DFT results

formula  space group  method  result
SrCa2(PO4)2  R-3m  r2SCAN shifted to the HSE06 gap  real part of the refractive index at 589 nm with the electric field perpendicular to c 1.72; refractive index for 589 nm light polarised parallel to the c-axis 1.73
C15H10Cl2O  P-1  r2SCAN+rVV10 shifted to the HSE06 gap  principal refractive index at 589 nm (15° from b) 1.62; RI at 589 nm (vibration direction 23° from a) 1.94; refractive index at 589 nm at 32° to the c axis 2.49
TlAg2ReBr8  P2/m  r2SCAN+rVV10 shifted to the HSE06 gap  nb(589 nm) 1.15; refractive index at 589 nm at 30° to the c axis 1.85; RI at 589 nm (vibration direction 36° from a) 2.41
Y(SeO3)F  P2_1/c  r2SCAN shifted to the HSE06 gap  refractive index at 589 nm at 22° to the c axis 1.79; nb(589 nm) 1.87; RI at 589 nm (vibration direction 13° from a) 1.95
CaCuRhF6  P4_2nm  r2SCAN shifted to the HSE06 gap  real part of the refractive index at 589 nm with the electric field perpendicular to c 1.83; refractive index for 589 nm light polarised parallel to the c-axis 1.92
Ac2MgTiS6  C2/m  r2SCAN shifted to the HSE06 gap  refractive index at 589 nm at 4° to the c axis 3.28; n (λ = 589 nm, E nearly ⊥ bc) 3.47; nb(589 nm) 3.62
NaSrYCl6  P-31c  r2SCAN+rVV10 shifted to the HSE06 gap  real part of the refractive index at 589 nm with the electric field perpendicular to c 1.70; refractive index for 589 nm light polarised parallel to the c-axis 1.68
Eu6PoO12  R-3  r2SCAN shifted to the HSE06 gap  real part of the refractive index at 589 nm with the electric field perpendicular to c 2.46; refractive index for 589 nm light polarised parallel to the c-axis 2.47
ordered Na0.5Li0.5InCl2  P1  r2SCAN+rVV10 shifted to the HSE06 gap  refractive index at 589 nm at 50° to the c axis 2.11; RI at 589 nm (vibration direction 48° from a) 2.17; principal refractive index at 589 nm (8° from b) 2.78
LiTlZrBr6  P-31c  r2SCAN+rVV10 shifted to the HSE06 gap  real part of the refractive index at 589 nm with the electric field perpendicular to c 2.12; refractive index for 589 nm light polarised parallel to the c-axis 2.17
Ho3CuGeS7  P63  r2SCAN shifted to the HSE06 gap  real part of the refractive index at 589 nm with the electric field perpendicular to c 2.78; refractive index for 589 nm light polarised parallel to the c-axis 2.71
AuNpO5  C2/m  r2SCAN shifted to the HSE06 gap  refractive index at 589 nm at 32° to the c axis 2.47; RI at 589 nm (vibration direction 11° from a) 2.99; nb(589 nm) 3.27